- beta-GaS in P6₃/mmc: optB86b-vdW net magnetic moment 0.00 μB per formula unit
- orthorhombic CaHfO3 in Pnma: HSE total magnetic moment per formula unit 0.00 μB
- rhombohedral NiCoW₄ in R3̄m: GGA-PBE (remark: another spin order may be lower) total magnetic moment per formula unit 1.04 μB
- cubic FeMgBa₂O₆ in Fm3̄m: r²SCAN total magnetic moment 2.0 μB per formula unit
- tetragonal GaCuNi₂ in I4/mmm: GGA-PBEsol magnetic moment 0.00 μB/formula unit
- monoclinic GeS in C2/m: r2SCAN+rVV10 total magnetic moment 0.00 μB per formula unit
- cubic Sn₁₈Zn₄Ba₄Ge in I4̄3m: r²SCAN total magnetic moment 0.00 μB per formula unit
- Heusler AlVMn₂ in Fm3̄m: optB86b-vdW net moment 1.99 μB/formula unit
- triclinic WPtCl₆ in P1̄: r2SCAN+rVV10 (remark: the magnetic order is undecided) total magnetic moment 0.67 μB/formula unit
- rhombohedral Ca₇GeNb₈F₄₈ in R3m: r²SCAN (remark: the magnetic order is undecided) net moment 8.00 μB/formula unit
- orthorhombic Ga₂Nd₂Ge in Cmcm: r²SCAN (remark: 4f moments left out; the magnetic order is undecided) net magnetic moment 0.00 μB/formula unit
- orthorhombic AgLiNa₂O₂ in Ibam: r²SCAN magnetic moment 0.00 μB/formula unit
- tetragonal FeNb₄Ta₅ in P4/mmm: r²SCAN magnetic moment per formula unit 0.00 μB
- hexagonal Ir₂Ru in P6₃/mmc: r2SCAN+rVV10 total spin moment 0.00 μB/formula unit
- orthorhombic La₂CaSiO₆ in Cmc2₁: HSE total spin moment 0.00 μB per formula unit
- orthorhombic Mn₂LiO₄ in Imma: r2SCAN+U total magnetic moment 0.00 μB per formula unit
- orthorhombic MnBa₂Si₃ in Fmmm: r²SCAN (remark: another spin order may be lower) magnetic moment per formula unit 4.17 μB
- 1T-Gd2CCl2 in P-3m1: r2SCAN+rVV10 (remark: the magnetic order is undecided) total magnetic moment 0.00 μB/formula unit
- rhombohedral TcMnO₃ in R3c: HSE total magnetic moment 0.00 μB/formula unit
- triclinic C₁₂H₁₂F₄CuN₂ in P1̄: rVV10 (remark: another spin order may be lower) total magnetic moment per formula unit 1.00 Bohr magnetons
- rhombohedral RuNi₃ in R3̄m: GGA-PBEsol (remark: another spin order may be lower) total spin moment per formula unit 1.09 μB
- tetragonal CoRuWTi in P4mm: GGA-PBE (remark: another spin order may be lower) magnetic moment per formula unit 0.78 μB
- Tl8HfTi7W8O40F8 in Cm: r2SCANh magnetic moment 0.00 μB per formula unit
- Fe3NiN in Pm-3m: revPBE magnetic moment per formula unit 8.27 μB